With PBEsol, we obtain for TiTa3Co8 (space group P-4m2) (remark: another spin order may be lower) a magnetic moment of 2.33 μB/formula unit.
Calculations on C28H26Mn2N4O10 (space group P-1) with r2SCAN+rVV10 yield a total spin moment of 5.00 μB/formula unit.
Calculations on NaAgMoO4 (space group Cmcm) with r2SCAN yield a magnetic moment of 0.00 μB/formula unit.
Calculations on La3Ge5 (space group Cmcm) with r2SCAN yield a magnetic moment of 0.00 μB/formula unit.
Calculations on Al2TeS2 (space group I4_1md) with r2SCAN+rVV10 yield a net moment m per formula unit of 0.00 μ_B.
Calculations on manganese antimony nitride (space group P-4m2) with r2SCAN yield a net moment per formula unit of 0.00 μB.
Calculations on Fe3Ni2 (space group R-3m) with PBEsol yield a magnetic moment per formula unit of 9.32 μB.
With r2SCAN+rVV10, we obtain for Au2MoS4 (space group C2/m) a net magnetic moment of 0.00 μB/formula unit.
Calculations on NdMnAsTe (space group Pmmn) with r2SCAN+rVV10 (remark: 4f moments left out) yield a magnetic moment per formula unit of 0.00 μB.
Calculations on Sc8HfB12N2F (space group P-3m1) with r2SCAN yield a net magnetic moment of 0.00 μB per formula unit.
Calculations on CaAuBi (space group P-62m) with r2SCAN yield a magnetic moment of 0.00 μB per formula unit.
With r2SCAN+U, we obtain for ZnMo2O4 (space group P-1) a magnetic moment per formula unit of 0.00 μB.
With HISS, we obtain for WTiCo8Al2 (space group P3m1) (remark: another spin order may be lower) a net moment m per formula unit of 13.76 μ_B.
With r2SCAN, we obtain for KBeAs (space group P6_3/mmc) a magnetic moment of 0.00 μB per formula unit.
Calculations on Y2UPuO8 (space group Pmmm) with r2SCAN+U yield a magnetic moment per formula unit of 4.00 μB.
With r2SCAN+U, we obtain for Ta2V4O9 (space group C2/c) a total magnetic moment of 0.00 μB per formula unit.